Calculated properties

Task: estimate the r²SCAN result for NiSbSn in R$\bar{3}$m, no. 166 ((0001) in-plane biaxial strain of -0.5%).
Answer: volume 21 Å³ per atom

Task: estimate the r²SCAN and r²SCAN+rVV10 result for Ag3NbSe2S2 in Cmm2 (remark: signs depend on the cell's orientation).
Answer: Pockels coefficient (r33) 0.76 pm/V, Pockels coefficient (r51) -0.62 pm/V, Pockels coefficient (r23) 0.43 pm/V, Pockels coefficient (r13) -0.34 pm/V and Pockels coefficient (r42) 0.26 pm/V

Q: What does r²SCAN+rVV10 give for CrMoSe2S2 in P-6m2 (at 300 K)?
A: The median speed (heat carriers along the best direction) is 2.7 km/s and the median lifetime (heat carriers along the best direction) is 31 ps.

Task: estimate the r²SCAN result for YbIn in Pm$\bar{3}$m, no. 221.
Answer: highest phonon frequency 125 cm-1, mean phonon frequency 81 cm-1, Debye temperature of the mean phonon frequency 156 K, widest phonon gap 0 cm-1, zero point energy 15.1 meV/atom and isochoric specific heat at 298 K 0.171 J/(g K)

Task: estimate the r²SCAN result for Mg$_3$ZnO$_4$ in P3m1, no. 156 ((0001) in-plane biaxial strain of +1.5%, no out-of-plane cell relaxation).
Answer: energy relative to the unstrained cell 4.909 meV/atom and mean in-plane stress, positive in tension 4.533 GPa

Q: What does r²SCAN give for CaTaO2N in Pmc21?
A: The energy above hull is 1 meV/atom, the cohesive energy is 6.77 eV/atom, the density is 7.23 g/cm³ and the formation energy with spin-orbit coupling is -2.668 eV/atom.

Q: What does r²SCAN+rVV10 give for C$_4$H$_6$DyFO$_6$ in C2/m, no. 12?
A: The nearest neighbours (H–O) is 0.98 Å, the nearest neighbours (H–C) is 1.09 Å, the nearest neighbours (C–O) is 1.25 Å and the nearest neighbours (Dy–F) is 2.22 Å.

Q: What does r²SCAN give for La$_2$MgIr$_3$Sb$_4$ in P$\bar{4}$m2, no. 115?
A: The nearest neighbours (Ir–Sb) is 2.62 Å, the nearest neighbours (Mg–Sb) is 2.76 Å and the nearest neighbours (La–Sb) is 3.46 Å.

Task: estimate the r²SCAN with the coupling to phonons result for Zr$_5$N$_6$ in C2/m, no. 12.
Answer: Sommerfeld coefficient γ in r2SCAN 11.63 mJ/(mol K²)

Task: estimate the SevenNet-0+D3(BJ) (machine-learned potential) result for InGa$_4$P$_3$As$_2$ in R3m, no. 160.
Answer: bulk modulus 70 GPa

Q: What does r²SCAN with spin–orbit coupling give for FePTe in P2$_1$/c, no. 14 (remark: The undoped crystal's own electrons and holes change the coefficient by 10 μV/K or more up to 10¹⁹ per cm³ at 900 K, and the second set's often at heavier doping and lower temperature too. Those values, of which some even have their sign reversed, hang on the gap, and on giving electrons and holes the same relaxation time. r2SCAN usually makes a gap too narrow)?
A: The undoped Seebeck coefficient with scattering by density of states (600 K) is -127 μV/K and the undoped Seebeck coefficient with scattering by density of states (900 K) is -230 μV/K.

Q: What does r²SCAN+rVV10 give for FeSe$_2$F$_2$ in Cmmm, no. 65?
A: The plasma frequency is 4.32 eV, the rms Fermi velocity is 5.47 ×10⁵ m/s, the resistivity times mean free path is 19.7 ×10⁻¹⁶ Ω m², the lowest plasma frequency is 1.03 eV, the highest plasma frequency is 5.26 eV and the resistivity times mean free path along best axis is 14.3 ×10⁻¹⁶ Ω m².

Task: estimate the r²SCAN, against HSE06's band edges result for the H interstitial in BeGeP$_2$ in I$\bar{4}$2d, no. 122.
Answer: defect's donor level, below the conduction-band bottom 0.34 eV, defect's acceptor level, above the valence-band top 1.28 eV, defect's deepest level, from the nearer band edge 0.34 eV and formation energy of interstitial H⁺ at the valence-band top 1.10 eV

Task: estimate the MACE-MPA-0 (machine-learned potential) result for LaPd$_2$Sb$_2$ in P4/nmm, no. 129.
Answer: volume 23 Å³ per atom

Q: What does r²SCAN give for MgRu4Sn6 in I-42m?
A: The nearest neighbours (Ru–Sn) is 2.56 Å and the nearest neighbours (Mg–Ru) is 3.25 Å.

Q: What does PBEsol+DMFT at 600 K with a fixed double counting, paramagnetic give for Zr$_2$Mn$_3$Ni in R$\bar{3}$m, no. 166?
A: The paramagnet's gap by DMFT is 0.0 eV, the largest instantaneous local moment along one axis by DMFT is 2.90 μB and the paramagnet's largest lasting local moment along one axis by DMFT is 2.27 μB.